DFT results

Task: estimate the PBE+D3(BJ) result for Sc2HgO2Te2 in R3m.
Answer: unit cell volume (hexagonal axes) 457.4 Å³ and number of atoms in the cell 21

Q: What does EAM (force field) give for Fe4CoAl2 in R-3m?
A: The cell volume (hexagonal axes) is 262.1 Å³ and the number of formula units Z is 3.

Task: estimate the HSE06 result for CuAl3 in C2/c.
Answer: cell volume V 242.3 Å³ and number of formula units Z 4

Task: estimate the PBEsol result for Sr2RhGa6 in P-3m1.
Answer: unit cell volume (Z = 1) 179.7 Å³

Task: estimate the r²SCAN+U result for RaMn(PO4)F2 in P21/c.
Answer: conventional cell volume 492.1 Å³ and number of atoms in the cell 36

Q: What does r²SCAN+U give for LuTaV2O6 in R3?
A: The volume of the conventional unit cell (hexagonal axes) is 353.7 Å³ and the number of atoms in the cell is 30.

Task: estimate the MACE-MPA-0+D3(BJ) (machine-learned potential) result for C4O2Se4 in P21/c (remark: doubtful: it relaxed to a cell whose proportions differ from the given one's by over 8%).
Answer: conventional cell volume (20 atoms) 392.3 Å³ and volume per atom 19.61 Å³

Task: estimate the r²SCAN+rVV10 result for Tl2Cu2HfTe4 in P42/mcm.
Answer: cell volume 523.6 Å³, number of formula units Z 2 and volume per atom 29.09 Å³